Rh2TaIn (space group I4/mmm) was studied in r²SCAN, where its EFG Vzz (Rh) equals -4.32 ×10²¹ V/m², its η of the EFG at Rh equals 0.00, its EFG Vzz (Ta) equals -3.43 ×10²¹ V/m², its η of the EFG at Ta equals 0.00, its magnitude of e²qQ/h at the Ta site equals 263 MHz and its highest Ta NQR frequency equals 56.3 MHz.

Sc3RhIn3Sn2 (space group P-62m) was studied in r²SCAN, where its EFG Vzz (In) equals -14.0 ×10²¹ V/m², its η of the EFG at In equals 0.15, its magnitude of e²qQ/h at the In site equals 261 MHz, its highest In NQR frequency equals 43.5 MHz, its EFG Vzz (Sn) equals -11.3 ×10²¹ V/m² and its η of the EFG at Sn equals 0.00.

Within r²SCAN, Ru2IrGa4 (space group I4/mmm) is found to have an EFG Vzz (Ga) of 10.1 ×10²¹ V/m² and a η of the EFG at Ga of 0.05.

Within r²SCAN, Cu3VTe3S (space group R3m) is found to have an EFG Vzz (Cu) of -1.51 ×10²¹ V/m², a η of the EFG at Cu of 0.03, a magnitude of e²qQ/h at the Cu site of 8.05 MHz, a highest Cu NQR frequency of 4.03 MHz, an EFG Vzz (V) of -1.50 ×10²¹ V/m² and a η of the EFG at V of 0.00.